Q: What does r2SCAN+rVV10+SOC give for NbAl intermetallic (space group P21/m, #11)?
A: The unit-cell volume is 66.50 Å³ and the number of atoms in the cell is 4.

Q: What does r2SCAN meta-GGA give for TiMoRh3Co3 (space group P-4m2)?
A: The unit-cell volume (8 atoms) is 101.2 Å³.

Q: What does r2SCAN meta-GGA give for strontium magnesium germanide (SrMg4Ge3) (space group P4/mmm, #123)?
A: The unit-cell volume (Z = 1) is 180.1 Å³ and the volume per atom is 22.51 Å³.

Task: estimate the r2SCAN meta-GGA result for Fe4CoGa2 intermetallic (space group R-3m, #166) (remark: doubtful).
Answer: unit-cell volume (hexagonal axes, Z = 3) 254.4 Å³

Task: estimate the r2SCAN meta-GGA result for rubidium oxide (RbO) (space group P63/mmc, #194).
Answer: unit-cell volume (8 atoms) 165.3 Å³ and volume per atom 20.67 Å³

Task: estimate the HSE06 hybrid DFT result for chromium iron scandium nitride (CrFe2ScN) (space group P4/mmm, #123) (remark: doubtful).
Answer: unit-cell volume (5 atoms) 67.42 Å³ and volume per atom 13.48 Å³

Q: What does DFT-LDA give for Y4Se3O4 (space group Amm2)?
A: The unit-cell volume is 375.2 Å³, the number of atoms in the cell is 22 and the volume per atom is 17.06 Å³.

Task: estimate the DFT (PBEsol) result for Ge7C (space group C2/m, #12).
Answer: unit-cell volume 635.2 Å³ and number of formula units Z 4

Task: estimate the r2SCAN meta-GGA result for D022 TiAl3 (space group I4/mmm).
Answer: unit-cell volume (8 atoms) 125.2 Å³ and volume per atom 15.65 Å³

Task: estimate the PET-OMAD-S (machine-learned potential) result for Mo2IrNi (space group Pmmm).
Answer: unit-cell volume 54.87 Å³, number of formula units Z 1 and volume per atom 13.72 Å³

Task: estimate the DFT (PBEsol) result for Os4AlSi3 (space group P4/mmm).
Answer: unit-cell volume 205.0 Å³ and number of atoms in the cell 16

Task: estimate the r2SCAN+rVV10 result for C10H2Ag4O8 (space group P21/c, #14).
Answer: unit-cell volume (48 atoms) 545.3 Å³

Q: What does SCAN give for SrTiO3 (space group Amm2)?
A: The unit-cell volume is 119.4 Å³, the number of formula units Z is 2 and the volume per atom is 11.94 Å³.

Q: What does DFT (PBEsol) give for gold oxide (AuO) (space group P21/c, #14)?
A: The unit-cell volume (8 atoms) is 115.9 Å³.

Q: What does DFT (PBEsol) give for RuRh3 intermetallic (space group Cmmm, #65)?
A: The unit-cell volume is 107.6 Å³ and the number of formula units Z is 2.

Task: estimate the r2SCAN meta-GGA result for praseodymium platinum phosphide (Pr3Pt2P) (space group Cmmm, #65).
Answer: unit-cell volume (12 atoms) 306.5 Å³

Task: estimate the DFT (PBEsol) result for cadmium gold aluminum oxide (CdAuAlO4) (space group R3m, #160).
Answer: unit-cell volume (hexagonal axes) 259.7 Å³ and number of formula units Z 3

Q: What does r2SCAN meta-GGA give for iridium silicide (Ir7Si) (space group P4/mmm, #123)?
A: The unit-cell volume is 111.9 Å³ and the number of atoms in the cell is 8.

Q: What does r2SCAN meta-GGA give for chromium silicide (CrSi2) (space group I4/mmm, #139)?
A: The unit-cell volume is 69.68 Å³ and the number of atoms in the cell is 6.

Task: estimate the PET-MAD-S 1.6 (machine-learned potential) result for yttrium aluminum indium nitride (Y3Al2InN6) (space group C2/m, #12).
Answer: unit-cell volume 300.5 Å³, number of atoms in the cell 24 and volume per atom 12.52 Å³

Q: What does PET-OMat-S (machine-learned potential) give for CuAu-ordered Ga2AsSb (space group P-4m2, #115)?
A: The unit-cell volume (4 atoms) is 107.5 Å³.

Task: estimate the PET-OMAD-S (machine-learned potential) result for potassium strontium bromide (KSrBr3) (space group P4/mbm, #127).
Answer: unit-cell volume (Z = 2) 374.7 Å³

Task: estimate the r2SCAN meta-GGA result for Ra2Pd (space group Pa-3).
Answer: unit-cell volume (Z = 4) 541.8 Å³

Q: What does HISS give for Be5Zr (space group P6/mmm)?
A: The unit-cell volume is 61.73 Å³, the number of atoms in the cell is 6 and the volume per atom is 10.29 Å³.